Task: estimate the PET-OMAD-S (machine-learned potential) result for HfNbC2 (space group P4/mmm).
Answer: volume of the unit cell 46.28 Å³ and number of formula units Z 1

Q: What does HSEsol give for YLi2Sn2 (space group P4/nmm)?
A: The volume of the unit cell is 210.3 Å³, the number of formula units Z is 2 and the volume per atom is 21.03 Å³.

Task: estimate the r2SCAN result for TlCdVO4 (space group Cc).
Answer: volume of the unit cell 503.7 Å³ and number of atoms in the cell 28

Task: estimate the HSE06 result for tetragonal Na3MnO4 (space group I-42m, tetragonal).
Answer: volume of the unit cell (Z = 2) 220.1 Å³

Task: estimate the r²SCAN+rVV10 result for triclinic As5P3 (space group P1, triclinic).
Answer: volume of the unit cell 177.1 Å³, number of formula units Z 1 and volume per atom 22.14 Å³

Task: estimate the HSE06 result for Mg3TeO6 (space group R-3).
Answer: volume of the unit cell (hexagonal axes, 60 atoms) 659.4 Å³

Q: What does r2SCAN give for Li5Ca3Zn2 (space group P4/mbm)?
A: The volume of the unit cell is 490.4 Å³, the number of formula units Z is 2 and the volume per atom is 24.52 Å³.

Q: What does r2SCAN give for orthorhombic Ba4Cu4Co2O4Se3S (space group Amm2, orthorhombic) (remark: doubtful)?
A: The volume of the unit cell is 652.7 Å³, the number of atoms in the cell is 36 and the volume per atom is 18.13 Å³.